Crystal, Theory, Remark, Result
"film of cubic GaP (110) on tetragonal CuAlS2 (110), lattice match 3", r²SCAN+rVV10 with dielectric-dependent hybrid r²SCAN band edges, this method missed its lab check, valence band offset ΔEv (positive if lower in CuAlS2) 0.66 eV; conduction band offset ΔEc (positive if lower in CuAlS2) -0.47 eV
Fm-3m KI(100) on Fd-3m C(100), r²SCAN+rVV10 with HSE06 band edges, -, valence band offset ΔEv (positive if lower in C) 0.100 eV; conduction band offset ΔEc (positive if lower in C) -0.494 eV
film of rhombohedral SrNiF6 (10-10) on cubic KBr (110), r²SCAN+rVV10 with HSE06 band edges, -, valence band offset ΔEv (positive if lower in KBr) -3.15 eV; conduction band offset ΔEc (positive if lower in KBr) -4.83 eV
"film of rock-salt LiF (100) on cubic SrF2 (111), lattice match 2", r²SCAN+rVV10 with HSE06 band edges, -, valence band offset ΔEv (positive if lower in SrF2) -0.00179 eV; conduction band offset ΔEc (positive if lower in SrF2) 2.78 eV
film of cubic CsH (110) on γ-Bi2MoO6 (100), r²SCAN+rVV10 with HSE06 band edges, -, valence band offset ΔEv (positive if lower in Bi2MoO6) 1.66 eV; conduction band offset ΔEc (positive if lower in Bi2MoO6) 1.84 eV
P63/mmc BN(0001) on P-3m1 Nd2O3(0001), r²SCAN+rVV10 with HSE06 band edges, 4f levels left out, valence band offset ΔEv (positive if lower in Nd2O3) -0.14 eV; conduction band offset ΔEc (positive if lower in Nd2O3) 0.11 eV
film of defect chalcopyrite ZnIn2Se4 (100) on cubic BaSnO3 (100), r²SCAN+rVV10 with HSE06 band edges, -, valence band offset ΔEv (positive if lower in BaSnO3) -0.460 eV; conduction band offset ΔEc (positive if lower in BaSnO3) -1.23 eV
film of tetragonal K2PtCl4 (001) on cubic NaF (100), r²SCAN+rVV10 with HSE06 band edges, -, valence band offset ΔEv (positive if lower in NaF) 3.04 eV; conduction band offset ΔEc (positive if lower in NaF) -2.73 eV
Immm Sr2PdO3(001) on P21/c HfO2(10-1), r²SCAN+rVV10 with HSE06 band edges, -, valence band offset ΔEv (positive if lower in HfO2) 1.57 eV; conduction band offset ΔEc (positive if lower in HfO2) -2.06 eV
Fm-3m Li2O(111) on P-3m1 BaMg2Bi2(0001), r²SCAN+rVV10 with HSE06 band edges, -, valence band offset ΔEv (positive if lower in BaMg2Bi2) -3.09 eV; conduction band offset ΔEc (positive if lower in BaMg2Bi2) 3.01 eV
"P4/nmm SrHCl(001) on P4/nmm LaSF(101), fit 3", r²SCAN+rVV10 with HSE06 band edges, -, valence band offset ΔEv (positive if lower in LaSF) -0.926 eV; conduction band offset ΔEc (positive if lower in LaSF) 1.76 eV
film of cubic PbS (111) on trigonal La2O2Se (0001), r²SCAN+rVV10 with HSE06 band edges, -, valence band offset ΔEv (positive if lower in La2O2Se) 0.958 eV; conduction band offset ΔEc (positive if lower in La2O2Se) -1.86 eV
film of tetragonal Th2N2Te (101) on wurtz-stannite Cu2CdSiSe4 (010), r²SCAN+rVV10 with HSE06 band edges, -, valence band offset ΔEv (positive if lower in Cu2CdSiSe4) 0.453 eV; conduction band offset ΔEc (positive if lower in Cu2CdSiSe4) 0.925 eV
F-43m ZnSe(100) on P4/nmm LaCuOSe(102), r²SCAN+rVV10 with HSE06 band edges, -, valence band offset ΔEv (positive if lower in LaCuOSe) -0.510 eV; conduction band offset ΔEc (positive if lower in LaCuOSe) -0.792 eV
film of cubic YNiBi (110) on trigonal MgCl2 (0001), r²SCAN+rVV10 with HSE06 band edges, -, valence band offset ΔEv (positive if lower in MgCl2) 5.92 eV; conduction band offset ΔEc (positive if lower in MgCl2) -0.86 eV
"film of tetragonal ZnGeAs2 (110) on tetragonal AlInP2 (112) [zincblende (110)], lattice match 2", r²SCAN+rVV10, not checked against measurements, valence band offset ΔEv (positive if lower in AlInP2) 0.72 eV; conduction band offset ΔEc (positive if lower in AlInP2) -0.48 eV
film of fergusonite GdNbO4 (22-1) on monoclinic BiO2 (111), r²SCAN+rVV10 with HSE06 band edges, 4f levels left out, valence band offset ΔEv (positive if lower in BiO2) -0.32 eV; conduction band offset ΔEc (positive if lower in BiO2) 2.55 eV
film of monoclinic HfSe3 (10-1) on cubic CdS (110), r²SCAN+rVV10 with HSE06 band edges, -, valence band offset ΔEv (positive if lower in CdS) 1.36 eV; conduction band offset ΔEc (positive if lower in CdS) 0.0765 eV
"film of zinc-blende ZnTe (110) on cubic InAs (110), lattice match 2", HSE06, this method missed its lab check, valence band offset ΔEv (positive if lower in InAs) -0.17 eV; conduction band offset ΔEc (positive if lower in InAs) 1.58 eV
film of monoclinic Nb2O5 (001) on tetragonal InGaP2 (100) [zincblende (110)], r²SCAN+rVV10 with HSE06 band edges, -, valence band offset ΔEv (positive if lower in InGaP2) -2.88 eV; conduction band offset ΔEc (positive if lower in InGaP2) -0.56 eV
film of cubic CdTe (100) on monoclinic Al2O3 (100), r²SCAN+rVV10 with HSE06 band edges, -, valence band offset ΔEv (positive if lower in Al2O3) 3.37 eV; conduction band offset ΔEc (positive if lower in Al2O3) -1.98 eV
Cmce Ba2PdF6(100) on P-4m2 CdZnTe2(001) [zincblende (100)], r²SCAN+rVV10 with HSE06 band edges, -, valence band offset ΔEv (positive if lower in CdZnTe2) -3.07 eV; conduction band offset ΔEc (positive if lower in CdZnTe2) -0.57 eV
film of cubic GaSb (110) on orthorhombic CaB2O4 (001), r²SCAN+rVV10 with HSE06 band edges, -, valence band offset ΔEv (positive if lower in CaB2O4) 4.17 eV; conduction band offset ΔEc (positive if lower in CaB2O4) -2.44 eV
film of orthorhombic Si2N2O (110) on orthorhombic Ag2GeO3 (010), r²SCAN+rVV10 with HSE06 band edges, -, valence band offset ΔEv (positive if lower in Ag2GeO3) -0.78 eV; conduction band offset ΔEc (positive if lower in Ag2GeO3) 4.64 eV